1. monoclinic CrPSeS3 (C2/m, no. 12): r2SCAN+rVV10 enthalpy of formation -0.58 eV/atom